Computed values

HSE06 run on rhombohedral ZnSnAsP in R3m finished: theoretical least direct gap = 0.59 eV, theoretical band gap with spin-orbit coupling = 0.55 eV, theoretical least direct gap with spin-orbit coupling = 0.55 eV
r2SCAN+rVV10 run on monoclinic Tl3CmCl6 in P2_1/c finished: theoretical least direct gap = 3.88 eV
HSE06 run on monoclinic K2AlP2S7 in C2/m finished: theoretical least direct gap = 3.28 eV, theoretical band gap with spin-orbit coupling = 3.20 eV
HSE06 run on YbYSe3 in Cmcm finished: theoretical least direct gap = 1.08 eV
r2SCAN run on tetragonal ScAsO4 (scandium arsenate) in I4_1/a finished: theoretical least direct gap = 4.46 eV
HSE06 run on monoclinic SrZn2(AsO4)2 in P2_1/c finished: theoretical least direct gap = 5.08 eV, theoretical band gap with spin-orbit coupling = 5.08 eV
HSE06 run on triclinic C9H12N4O4S in P-1 finished: theoretical least direct gap = 3.92 eV, theoretical band gap with spin-orbit coupling = 3.91 eV
HSE06 run on monoclinic Ca2PbBr6 in C2/m finished: theoretical least direct gap = 4.35 eV, theoretical band gap with spin-orbit coupling = 3.67 eV, theoretical least direct gap with spin-orbit coupling = 3.71 eV
HSE06 run on monoclinic YAlSe3 in Cm finished: theoretical least direct gap = 2.23 eV, theoretical band gap with spin-orbit coupling = 2.12 eV
HSE06 run on monoclinic Bi2SbS4Cl in C2/m finished: theoretical least direct gap = 1.01 eV, theoretical band gap with spin-orbit coupling = 0.13 eV, theoretical least direct gap with spin-orbit coupling = 0.64 eV
r2SCAN run on monoclinic BaCdPuO5 in C2/c finished: theoretical least direct gap = 1.00 eV, theoretical band gap with spin-orbit coupling = 0.71 eV
HSE06 run on orthorhombic LaMn2AmO6 in Pmc2_1 finished: theoretical least direct gap = 1.46 eV